Calculated properties

- Zr₃Tc₂Cu (space group P4/mmm): r2SCAN calculated bandgap 0.00 eV